Computed values

crystal	symmetry	method	result
Sn2Si5C	Cmm2	HSE12s	unit-cell volume 323.2 Å³; number of atoms in the cell 16
CsRhF7	R3	DFT (r2SCAN)	unit-cell volume (hexagonal axes, Z = 3) 492.5 Å³; volume per atom 18.24 Å³